First-principles data

r2SCAN, harmonic run on YbNiIn₄ in Cmcm finished: r2SCAN ratio of the top to the bottom of the first phonon gap (1 if gapless) = 1.11, upper limit of the r2SCAN phonon spectrum = 216 cm-1, r2SCAN frequency of the lowest optical mode at Γ (negative values denote imaginary frequencies) = 45 cm-1, average vibrational frequency of Ni (r2SCAN) = 165 cm-1, r2SCAN rms vibrational amplitude of Ni per Cartesian direction at 298 K = 0.096 Å, r2SCAN rms vibrational amplitude of Ni per Cartesian direction at 0 K = 0.0455 Å